Computed values

GGA-PBE predicts that Fe$_4$Pd (R$\bar{3}$m, #166) has a cell volume (hexagonal axes) of 190.4 Å³ and a number of formula units Z of 3.

GGA-PBEsol gives Ta3WSi2C6 (P3m1) a cell volume (Z = 1) of 150.5 Å³.

r²SCAN+rVV10 predicts that C$_{12}$H$_{14}$Cl$_2$N$_2$OSZn (P$\bar{1}$, #2) has a cell volume (Z = 2) of 704.9 Å³ and a volume per atom of 10.68 Å³.

PET-OMAD-S+D3(BJ) (machine-learned potential) gives In$_2$Ga$_2$P$_2$SbAs (Cm, #8) a cell volume of 393.5 Å³, a number of formula units Z of 2 and a volume per atom of 24.59 Å³.

Stillinger-Weber (force field) gives CdHg2Zn2S5 (R3m) a cell volume (hexagonal axes) of 683.6 Å³ and a number of formula units Z of 3.

r²SCAN gives Li$_2$Bi$_2$O$_5$ (C2/m, #12) a cell volume of 255.1 Å³ and a number of formula units Z of 2.

r²SCAN+rVV10 gives NaZn$_2$Cr$_2$O$_{10}$H$_3$ (C2/m, #12) a cell volume of 373.0 Å³, a number of atoms in the cell of 36 and a volume per atom of 10.36 Å³.

AM05 gives body-centered tetragonal In a cell volume (2 atoms) of 51.18 Å³.

GGA-PBEsol gives MgCd2Se3 (C2/m) a cell volume (Z = 4) of 520.3 Å³.

r²SCAN+D4 gives CuAlS$_2$ (P6$_3$/mmc, #194) a cell volume (Z = 2) of 146.1 Å³.

r²SCAN+D4 predicts that Sr$_3$Cr$_2$O$_8$ (R$\bar{3}$m, #166) has a cell volume (hexagonal axes) of 536.6 Å³ and a number of formula units Z of 3.

r²SCAN+rVV10 predicts that PtIn$_2$ (Fm$\bar{3}$m, #225) has a cell volume (Z = 4) of 259.1 Å³ and a volume per atom of 21.59 Å³.